Computed values

According to r2SCAN meta-GGA, MnCoNi2Si2 in P-3m1 has a cell volume of 67.38 Å³, a number of atoms in the cell of 6 and a volume per atom of 11.23 Å³. At the DFT (PBEsol) level, YAgTiS4 in Imma shows a cell volume (Z = 4) of 594.0 Å³ and a volume per atom of 21.21 Å³.